orthorhombic Sc₃AlB₄ (Pmmm, orthorhombic) / DFT (r2SCAN) / N(E_F) 0.26 per eV per atom
monoclinic EuHAsO₄ (P2/c, monoclinic) / DFT (r2SCAN) / N(E_F) 0.13 per eV per atom
tetragonal Zr₃AuIn₂ (P4/mmm, tetragonal) / DFT (r2SCAN) / N(E_F) 0.65 per eV per atom
triclinic Au₅Sn (P1̄, triclinic) / DFT (r2SCAN) / N(E_F) 0.32 per eV per atom